DFT results

## PtBi2 [P31m]
PBE results
magnetic moment: 0.00 μB per formula unit

## CoTi2Se4 [C2/m]
r²SCAN results
total spin moment per formula unit: 0.00 μB

## Sc4HfN4 [C2/m]
r²SCAN results
magnetic moment: 0.00 μB/formula unit

## Re3BeAlSi4 [Imm2]
HSE06 results
net magnetic moment: 0.00 μB per formula unit

## MoTeO6 [P321]
r2SCAN+U results
total magnetic moment per formula unit: 0.00 μB

## PbFeO(BO3) [Pnma]
r2SCAN+D4 results
remark: in its own antiferromagnetic order
total magnetic moment: 0.00 μB per formula unit

## La3CoO6 [Cmc21]
PBE+U results
magnetic moment per formula unit: 4.0 μB

## Ba3Ge2SiO9 [C2/c]
r2SCAN+rVV10 results
net magnetic moment per formula unit: 0.00 μB

## Be3(AsO4)2·2H2O [C2/c]
r2SCAN+rVV10 results
magnetic moment: 0.00 μB/formula unit

## Zn2S3 [Pmn21]
r2SCAN+rVV10 results
magnetic moment: 0.00 μB per formula unit

## Nb4Fe5Ni2Si [C2/m]
r²SCAN results
magnetic moment: 0.00 μB per formula unit

## MoCoPt2 [C2/m]
r²SCAN results
remark: the magnetic order is undecided
total spin moment per formula unit: 2.0 μB

## Rb2BaHfGe2O8 [P-3m1]
r²SCAN results
net magnetic moment: 0.00 μB/formula unit

## RbLi2OsCl8 [P-1]
r2SCAN+rVV10 results
magnetic moment: 0.00 μB/formula unit

## CuScGaF7 [P-1]
r2SCAN+D4 results
total spin moment: 0.00 μB/formula unit

## TiSnO3 [I4/m]
HSE06 results
total spin moment per formula unit: 0.00 μB

## NaCoFeF6 [P312]
r2SCAN+U results
remark: the magnetic order is undecided
total magnetic moment: 2.00 μB per formula unit

## Hf3TiNi4Ge4 [I-42m]
r²SCAN results
magnetic moment per formula unit: 0.00 μB

## NiPd [P-6m2]
PBE+D2 results
net magnetic moment: 1.05 μB per formula unit

## SrSnN2 [I-42d]
r2SCAN+rVV10 results
total magnetic moment per formula unit: 0.00 μB

## NbNi2Fe [P4/mmm]
PBEsol results
magnetic moment: 2.02 μB per formula unit

## Li3TlF6 [Pna21]
r2SCAN+rVV10 results
net moment per formula unit: 0.00 μB

## LiBF4 [I-4]
r²SCAN results
total magnetic moment: 0.00 μB/formula unit

## TlLaF6 [C2]
PBEsol results
total magnetic moment: 0.00 μB/formula unit

## TiCrBeB [Pmmn]
r²SCAN results
magnetic moment per formula unit: 0.00 μB

## wolframite-type ScTaO4
PBE results
net magnetic moment: 0.00 μB per formula unit

## Rb2MgCrH6 [P-3m1]
r²SCAN results
remark: another spin order may be lower
magnetic moment per formula unit: 2.0 μB

## Ce2SeF4 [R-3m]
r2SCAN+D4 results
remark: the magnetic order is undecided
magnetic moment per formula unit: 0.00 μB

## NaVN2 [C2/c]
r2SCAN+rVV10 results
net moment: 0.00 μB per formula unit

## Ni12Ge3Te2 [I4mm]
r2SCAN+rVV10 results
magnetic moment: 0.00 μB/formula unit

## Fe2Co2MnNi [P4/mmm]
AM05 results
remark: another spin order may be lower
magnetic moment per formula unit: 12.96 μB

## Rb2MnHgCl6 [R-3]
HSE06 results
remark: not the ground state
magnetic moment per formula unit: 5.0 μB